Q: What does PBEsol give for intermetallic TiWIrAl (F-43m)?
A: The resistivity at 300 K is 30.8 μΩ cm.

Q: What does a fit to the RPA's screening (on r2SCAN's bands) give for Hg3SbS4Cl (R3)?
A: The inverse range of the screening is 1.23 Å⁻¹.

Q: What does PBEsol give for NbMoN2 (Pmm2)?
A: The computed band gap is 0.00 eV.

Task: estimate the r2SCAN result for Mn3Fe6Al3C2 (P4/mmm).
Answer: volume 11.6 Å³/atom

Task: estimate the r2SCAN result for Pt5ZnP (P4/mmm).
Answer: resistivity at 300 K of a square wire 8 nm wide in r2SCAN 35.3 μΩ cm

Task: estimate the PBEsol result for a free-standing 2D crystal of AlCuAsI (biaxial strain ε∥ = +4.8%).
Answer: density of states within about 0.2 eV of the Fermi level 0.573 states/eV per atom

Task: estimate the r2SCAN result for Ni2AlO4 (Cmmm).
Answer: largest atomic moment 1.24 μB, magnetisation 0.00 T, size of the spin polarisation at Fermi level 0.0 % and lead of parallel spins over the best other order -37.1 meV per magnetic atom

Q: What does PBE give for BaEuCd2 (Fm-3m)?
A: The magnetic moment is 0.00 μB/atom.

Q: What does PBE give for silver manganese chromium fluoride (AgMnCrF6) (R3)?
A: The magnetic moment is 0.89 μB/atom.

Q: What does r2SCAN give for Mn3SbTe2 (Cmcm)?
A: The formation energy is -0.38 eV/atom.

Q: What does r2SCAN+rVV10 give for InThI (P4/nmm)?
A: The formation energy is -0.65 eV/atom.

Q: What does r2SCAN give for tetragonal WBaO4?
A: The volume is 16.8 Å³/atom.